Q: What does revTPSS give for ordered Sr₀.₅Ca₀.₅Fe₂As₂ [Cmmm, no. 65] (remark: doubtful: it includes the strain energy of another functional's geometry)?
A: The mixing enthalpy with respect to I4/mmm SrFe₂As₂ and I4/mmm CaFe₂As₂ is 9.762 meV/atom.